Calculated properties

Crystal	Space group	Theory	Result
FeRuAl2 intermetallic	I4/mmm, #139	r²SCAN	cell volume V (Z = 4) 205.1 Å³
NaAgO (sodium silver oxide)	F-43m, #216	GGA-PBEsol	cell volume V (12 atoms) 174.7 Å³
CaAl2TiO6 (calcium aluminum titanium oxide)	R-3, #148	r²SCAN	cell volume V (hexagonal axes, 30 atoms) 352.3 Å³; volume per atom 11.74 Å³
Ag3BiO4	P1	GGA-PBEsol	cell volume V 229.9 Å³; number of atoms in the cell 16
CuCdPb2O4	P4mm	rev-vdW-DF2	cell volume V 129.8 Å³; number of atoms in the cell 8
PdNiAs (palladium nickel arsenide)	P-62m, #189	MACE-MPA-0 (machine-learned potential)	cell volume V (Z = 3) 127.2 Å³
magnesium monosulfide (MgS)	P63mc, #186	MACE-MPA-0 (machine-learned potential)	cell volume V (Z = 6) 278.6 Å³
CaAu2Al4 intermetallic	Pnma, #62	r²SCAN	cell volume V 517.2 Å³; number of atoms in the cell 28
AuCd2InSe4	I-42m	AM05	cell volume V (Z = 2) 450.2 Å³
Ti2TaGe2Si4	C222	HSE	cell volume V 262.8 Å³; number of atoms in the cell 18
B2 PdCu	Pm-3m	SOGGA	cell volume V 25.70 Å³; number of atoms in the cell 2; volume per atom 12.85 Å³
Br2I4PdRb2	I4/mmm, #139	HSEsol	cell volume V (Z = 2) 649.8 Å³; volume per atom 36.10 Å³
CaGa4P4S	R3m, #160	GGA-PBEsol	cell volume V (hexagonal axes, 30 atoms) 653.3 Å³
h-scandium(III) nitride	P63/mmc, #194	GGA-PBEsol	cell volume V (4 atoms) 52.80 Å³
Fe5Ir intermetallic	P-62m, #189	r²SCAN	cell volume V (Z = 1) 76.14 Å³
Y6ZnHg3In2	I4mm	r²SCAN	cell volume V 609.6 Å³; number of atoms in the cell 24; volume per atom 25.40 Å³